First-principles data

r2SCAN meta-GGA gives YSc5In3 (P6_3/mcm) a shear modulus of 41.3 GPa, a Young's modulus of 103 GPa, a Poisson ratio of 0.24, a density of 5.07 g/cm³, a hydrostatic bulk modulus of 66.5 GPa and a universal anisotropy index of 0.17.
mBJ gives Cu2InAlO4 (P2/m) (at 4.5 GPa) (remark: doubtful) a hole mass (harmonic mean over directions) of 1.323 m_e.
r2SCAN meta-GGA predicts that Ag2ZnGeS4 (Pmn21) has a highest phonon frequency of 409 cm-1, a highest longitudinal phonon frequency at gamma of 408 cm-1, a mean phonon frequency of 190 cm-1, a Debye temperature of the mean phonon frequency of 365 K, a widest phonon gap of 33 cm-1 and a zero point energy of 35.3 meV/atom.
r2SCAN meta-GGA predicts that the 193Ir Mössbauer resonance in La2IrGa10 (I4/mmm) has an isomer shift against Ir metal (Ir) of -0.02 mm/s.